First-principles data

- CeInCl4 (cerium indium chloride) (space group No. 15): r²SCAN+U shifted to the HSE06 gap zero-frequency electronic refractive index 1.76, clamped-ion dielectric permittivity ε(∞) 3.09, 589 nm refractive index 1.79, Δn(λ → ∞) 0.038, optical anisotropy Δn (589 nm) 0.042, Vd 34
- Cd3PtO2(BO3)2 (space group C2/m): r²SCAN shifted to the HSE06 gap zero-frequency electronic refractive index 2.04, clamped-ion dielectric permittivity ε(∞) 4.17, 589 nm refractive index 2.10, Δn(λ → ∞) 0.092, optical anisotropy Δn (589 nm) 0.106, Vd 22